compound & space group & method & mean Bader charge on cesium atoms [e] & mean Bader charge on cadmium atoms [e] & mean Bader charge on scandium atoms [e] & mean Bader charge on fluorine atoms [e] \\
\hline
Cs$_2$Cd$_3$ScF$_{12}$ & R$\bar{3}$m & r2SCAN & 0.95 & 1.58 & 2.25 & -0.74 \\